Simulation summary

Crystal	Space group	Theory	E_inv (G0W0, negative for inverted bands) [eV]	G0W0 class margin [eV]	Lasting inversion energy E_inv at the G_0W_0 level [eV]
TlBiTe₂	R-3m	G0W0@HSE06 with spin-orbit coupling	-0.09	0.09	-0.09